Calculated properties

compound	space group	method	cell volume V [Å³]	number of formula units Z	volume per atom [Å³]
Ca2OsH6	Fm-3m	PBE	381.9	4	10.61